First-principles data

| crystal | symmetry | case | method | surface IP [eV] |
|---|---|---|---|---|
| Gd3BiO7 | P-1, no. 2 | (102) face, terminated by 3 O, with 3 O and O beneath, from the bulk band edges | r²SCAN | 6.47 |